Simulation summary

## Ba3Sr4O7 (R-3m, #166)
r2SCAN+rVV10, harmonic, at constant volume results
harmonic heat capacity at 298 K by r2SCAN: 319 J/(mol K)

## NiRuGe2 (Pmc21, #26)
DFT (r2SCAN) results
energy above the convex hull: 31 meV atom⁻¹
atomization energy per atom: 4.95 eV per atom
density of states at the Fermi level: 0.14 per eV per atom
unrenormalized Sommerfeld coefficient γ0: 1.32 mJ/(mol K²)
crystal density: 9.05 g/cm3

## FeRh4ZnAl2 (P4/mmm, #123)
DFT (r2SCAN) results
energy above the convex hull: 13 meV atom⁻¹
atomization energy per atom: 5.19 eV per atom
density of states at the Fermi level: 0.16 per eV per atom
unrenormalized Sommerfeld coefficient γ0: 2.96 mJ/(mol K²)
crystal density: 9.20 g/cm3

## BiMnO4 (I41/amd, #141)
r2SCAN+U results
energy above the convex hull: 174 meV atom⁻¹
density of states at the Fermi level: 0.008 per eV per atom
unrenormalized Sommerfeld coefficient γ0: 0.114 mJ/(mol K²)
crystal density: 6.49 g/cm3
spin-orbit-corrected formation energy per atom: -1.279 eV per atom

## Y3CuZn3 (C2/m, #12)
DFT (r2SCAN) results
energy above the convex hull: 38 meV atom⁻¹
atomization energy per atom: 3.29 eV per atom
density of states at the Fermi level: 0.60 per eV per atom
unrenormalized Sommerfeld coefficient γ0: 9.94 mJ/(mol K²)
crystal density: 5.83 g/cm3

## Ti3Cu (P4/mmm)
DFT (r2SCAN) results
energy above the convex hull: 37 meV atom⁻¹
atomization energy per atom: 4.54 eV per atom
density of states at the Fermi level: 0.72 per eV per atom
unrenormalized Sommerfeld coefficient γ0: 6.80 mJ/(mol K²)
crystal density: 5.48 g/cm3

## Ta3Cd (Cmmm)
DFT (r2SCAN) results
lowest zone-centre optic mode frequency (negative when imaginary): 45.37 cm^-1
mean linear thermal expansivity at room temperature: 8.466 ppm/°C
mean Gruneisen parameter ⟨γ⟩ (300 K): 1.843
Cp(300 K): 100.68 J/(mol K)
standard entropy at 298.15 K: 162.96 J/(mol K)

## 1T-MoTe2 (P-3m1)
PBEsol+DMFT results
linear specific heat coefficient γ: 2.859 mJ/(mol K²)

## Li2CeFeH8 (P2/m)
DFT (r2SCAN) results
energy above the convex hull: 56 meV atom⁻¹
atomization energy per atom: 2.89 eV per atom
density of states at the Fermi level: 0.16 per eV per atom
unrenormalized Sommerfeld coefficient γ0: 4.6 mJ/(mol K²)
crystal density: 3.49 g/cm3

## SrMgSbF (P4/nmm, #129)
DFT (r2SCAN) results
CV at 50 K: 30.4 J/(mol K)
CV at 100 K: 63.2 J/(mol K)
CV at 200 K: 87.2 J/(mol K)
CV at 298 K: 93.6 J/(mol K)
CV at 600 K: 98.0 J/(mol K)
CV at 1000 K: 99.2 J/(mol K)

## NbZrB2 (Amm2, #38)
PBEsol+DMFT results
remark: doubtful: differences from other cells or methods may come from unequal k-meshes, smearings or other settings
linear specific heat coefficient γ: 3.676 mJ/(mol K²)

## Zr2Cr3Ir (R-3m, #166), on the lattice of Zr2V3Ir
PBEsol+DMFT results
linear specific heat coefficient γ: 28.866 mJ/(mol K²)

## Co4Al5Si3 (P-43m)
DFT (r2SCAN) results
mean linear thermal expansivity at room temperature: 9.293 ppm/°C
mean Gruneisen parameter ⟨γ⟩ (300 K): 1.556
Cp(300 K): 272.3 J/(mol K)
standard entropy at 298.15 K: 293.4 J/(mol K)

## B2AsSb (R3m)
DFT (PBEsol) results
standard entropy at 298.15 K: 73.24 J/(mol K)

## Mg3Pd2Pt2 (C2/m, #12)
DFT (r2SCAN) results
energy above the convex hull: 112 meV atom⁻¹
atomization energy per atom: 4.19 eV per atom
density of states at the Fermi level: 0.37 per eV per atom
unrenormalized Sommerfeld coefficient γ0: 6.02 mJ/(mol K²)
crystal density: 10.3 g/cm3
spin-orbit-corrected formation energy per atom: -0.640 eV per atom

## Ti2Co2In (P4/mbm, #127)
DFT (r2SCAN) results
energy above the convex hull: 95 meV atom⁻¹
atomization energy per atom: 4.50 eV per atom
density of states at the Fermi level: 0.89 per eV per atom
unrenormalized Sommerfeld coefficient γ0: 10.50 mJ/(mol K²)
crystal density: 7.41 g/cm3

## Sm2Co3Ge5 (Ibam, #72)
DFT (r2SCAN) results
energy above the convex hull: 0.0 meV atom⁻¹
density of states at the Fermi level: 0.49 per eV per atom
unrenormalized Sommerfeld coefficient γ0: 11.6 mJ/(mol K²)
crystal density: 8.45 g/cm3
non-4f contribution to the total magnetic moment: 0.92 μB per formula unit

## TaNb6Ru (I4/mmm, #139)
DFT (r2SCAN) results
energy above the convex hull: 29 meV atom⁻¹
atomization energy per atom: 6.73 eV per atom
density of states at the Fermi level: 0.80 per eV per atom
unrenormalized Sommerfeld coefficient γ0: 14.96 mJ/(mol K²)
crystal density: 10.05 g/cm3
spin-orbit-corrected formation energy per atom: -0.127 eV per atom

## Rb3Fe2GaO6 (P21, #4)
a learned potential, harmonic, at constant volume, on a structure that the potential relaxed and DFT didn't results
lattice specific heat Cv at 298 K (harmonic phonons, ML potential): 246 J/(mol K)

## SrAlSiN3 (P21, #4)
DFT (r2SCAN) results
CV at 50 K: 11.4 J/(mol K)
CV at 100 K: 33.0 J/(mol K)
CV at 200 K: 72.0 J/(mol K)
CV at 298 K: 97.8 J/(mol K)
CV at 600 K: 131.4 J/(mol K)
CV at 1000 K: 142.2 J/(mol K)

## NiZn
DFT (r2SCAN) results
volume change relative to the constituent elements: -7.31 %
ΔfH: -48.96 kJ/mol
energy relative to the lowest-energy decomposition products: -29.92 kJ/mol
elastic modulus (E): 187.400 GPa
bulk modulus: 169.9 GPa
shear modulus G: 71.2 GPa

## BaCaGa2 (Cmcm, #63)
DFT (r2SCAN) results
energy above the convex hull: 31 meV atom⁻¹
atomization energy per atom: 2.93 eV per atom
density of states at the Fermi level: 0.28 per eV per atom
unrenormalized Sommerfeld coefficient γ0: 2.60 mJ/(mol K²)
crystal density: 3.79 g/cm3

## Li2CrO3 (C2/m, #12)
harmonic phonons (r2SCAN+U, with PBEsol+U's Born charges) results
r2SCAN+U top-to-bottom frequency ratio of the first phonon gap (1 if gapless): 1
r2SCAN+U ZPE: 74.9 meV atom⁻¹
r2SCAN+U vibrational entropy S_vib at 298 K: 85.2 J/(mol K)
phonon heat capacity at 298 K in the harmonic approximation (r2SCAN+U): 109.2 J/(mol K)

## SrPtIn (Pnma)
r2SCAN+rVV10, harmonic results
highest phonon frequency from r2SCAN with van der Waals corrections: 164 cm^-1
vibrational contribution to the entropy at 298 K (r²SCAN with dispersion): 133.2 J/(mol K)
largest imaginary phonon frequency from dispersion-corrected r2SCAN (given as negative, 0 if none): 0 cm^-1
single-axis r.m.s. atomic displacement √⟨u²⟩ of Pt at T = 0 K (r2SCAN with van der Waals correction): 0.03531 Å
⟨F⟩_Pt (r²SCAN): 78 N/m
one-dimensional root-mean-square displacement of platinum at 298 K from r2SCAN: 0.096 Å